According to PET-OMat-S (machine-learned potential), zinc metal [Fm-3m] has a unit cell volume (4 atoms) of 60.74 Å³ and a volume per atom of 15.18 Å³.
At the rev-vdW-DF2 level, CdI2-type hafnium(IV) telluride shows a unit cell volume (Z = 1) of 89.31 Å³ and a volume per atom of 29.77 Å³.
At the MACE-MPA-0 (machine-learned potential) level, Bi2RuAlO6 [P4/mmm] shows a unit cell volume of 118.2 Å³ and a number of atoms in the cell of 10.
At the DFT-LDA level, nickel ditelluride [P63/mmc] shows a unit cell volume of 135.6 Å³ and a number of atoms in the cell of 6.
At the MACE-MPA-0 (machine-learned potential) level, RePt2 [I41/amd] shows a unit cell volume (Z = 8) of 369.1 Å³.
According to r2SCAN meta-GGA, Ti2CN [P63/mmc] has a unit cell volume of 80.38 Å³, a number of formula units Z of 2 and a volume per atom of 10.05 Å³.
At the DFT (PBEsol) level, Sn3Ge3N8 [Imm2] shows a unit cell volume of 325.1 Å³ and a number of formula units Z of 2.
At the DFT-LDA level, CsSrSb [P63/mmc] shows a unit cell volume (Z = 2) of 215.4 Å³.
According to DFT-LDA, MnPd2PtNi4 [P4/mmm] has a unit cell volume of 95.70 Å³ and a number of formula units Z of 1.
According to r2SCAN+U, VO(OH)2 [C2/c] has a unit cell volume (24 atoms) of 204.0 Å³ and a volume per atom of 8.500 Å³.
According to DFT (PBEsol), hafnium zirconate [R-3m] has a unit cell volume (hexagonal axes, 18 atoms) of 192.5 Å³.
At the DFT-LDA level, Ag2CaSnCl6 [R3] shows a unit cell volume (hexagonal axes) of 728.4 Å³, a number of atoms in the cell of 30 and a volume per atom of 24.28 Å³.